When Pt4In in I4/m is calculated with r²SCAN, the E_f is -0.28 eV atom⁻¹.